DFT results

| compound | symmetry | functional | unit cell volume [Å³] | number of formula units Z | volume per atom [Å³] |
|---|---|---|---|---|---|
| YFBr2 | P63/mmc | PET-MAD-S 1.6+D3(BJ) (machine-learned potential) | 191.8 | 2 | 23.98 |